Calculated properties

DFT-PBEsol predicts that Na5RuO4 (C2/m) has a unit cell volume (20 atoms) of 286.8 Å³.

DFT-r2SCAN predicts that rhombohedral BaCu9Al4 (R-3m) has a volume of the unit cell (hexagonal axes) of 635.9 Å³ and a number of formula units Z of 3.

MACE-MPA-0 (machine-learned potential) predicts that monoclinic Hf2TiGeO8 (P2) has a unit cell volume of 152.6 Å³ and a number of formula units Z of 1.

BLYP gives kesterite Cu2ZnGeTe4 a cell volume V (16 atoms) of 485.3 Å³ and a volume per atom of 30.33 Å³.

DFT-r2SCAN gives monoclinic Sc2Zr3N4 (C2/m) a cell volume V (18 atoms) of 237.4 Å³.

MACE-MPA-0 (machine-learned potential) predicts that Ge3SiO8 (Cmmm) has a unit-cell volume (24 atoms) of 222.6 Å³.

DFT-PBEsol predicts that tetragonal Cd7Sn (P4/mmm) has a volume of the conventional unit cell (8 atoms) of 174.7 Å³.

r2SCAN+rVV10 gives monoclinic Cu2CdSiSe3S (Cm) a conventional cell volume of 339.5 Å³ and a number of formula units Z of 2.

DFT-r2SCAN predicts that orthorhombic Au2Cd (Immm) has a conventional cell volume of 110.3 Å³ and a number of formula units Z of 2.

DFT-PBEsol predicts that SnSi2Ge2O9 (C2) has a cell volume of 334.7 Å³ and a number of atoms in the cell of 28.

DFT-PBEsol predicts that trigonal MgCd3S3Te (P3m1) has a unit cell volume of 423.3 Å³, a number of formula units Z of 2 and a volume per atom of 26.45 Å³.

DFT-PBEsol predicts that monoclinic SiGeC2 (Cm) has a volume of the conventional unit cell of 532.4 Å³ and a number of atoms in the cell of 48.

DFT-r2SCAN gives tetragonal MgCo2P2 (I4/mmm) a unit cell volume (Z = 2) of 125.2 Å³ and a volume per atom of 12.52 Å³.

MACE-MPA-0 (machine-learned potential) predicts that monoclinic MgVF6 (Cm) has a cell volume V (Z = 6) of 717.4 Å³.

DFT-r2SCAN predicts that rhombohedral Cd4SnSe5 (R-3m) has a unit cell volume (hexagonal axes, 30 atoms) of 714.3 Å³.

Stillinger-Weber (force field) gives tetragonal Hg2Zn3Te5 (I-4m2) a volume of the unit cell of 608.2 Å³, a number of formula units Z of 2 and a volume per atom of 30.41 Å³.